CeCu2In [Fm-3m] was studied in r²SCAN, where its energy above hull (E$_{hull}$) equals 32 meV atom⁻¹, its E$_{coh}$ equals 3.83 eV per atom, its density of states at the Fermi level equals 0.82 per eV per atom, its unrenormalised electronic heat capacity coefficient equals 7.72 mJ/(mol K²) and its volumetric mass density equals 8.28 g/cm^3. As measured, it has a Sommerfeld coefficient of 1200 mJ/(mol K²) (cubic Heusler type, approximate, heavy fermion, value at 1 K). Y$_3$NbPt$_{12}$ [P4/mmm] was studied in r²SCAN, where its energy above hull (E$_{hull}$) equals 0.0 meV atom⁻¹, its E$_{coh}$ equals 6.42 eV per atom, its density of states at the Fermi level equals 0.43 per eV per atom, its unrenormalised electronic heat capacity coefficient equals 16.3 mJ/(mol K²), its volumetric mass density equals 16.69 g/cm^3 and its E$_{form}$ (SOC) equals -0.944 eV per atom. Within r²SCAN, SrCu$_6$As$_2$ [P4/mmm] is found to have an energy above hull (E$_{hull}$) of 26 meV atom⁻¹, an E$_{coh}$ of 3.75 eV per atom, a density of states at the Fermi level of 0.28 per eV per atom, an unrenormalised electronic heat capacity coefficient of 5.94 mJ/(mol K²) and a volumetric mass density of 7.14 g/cm^3. Sc$_6$Cu$_2$Zn [Immm] was studied in r²SCAN, where its energy above hull (E$_{hull}$) equals 40 meV atom⁻¹, its E$_{coh}$ equals 3.91 eV per atom, its density of states at the Fermi level equals 0.76 per eV per atom, its unrenormalised electronic heat capacity coefficient equals 16.20 mJ/(mol K²) and its volumetric mass density equals 4.22 g/cm^3.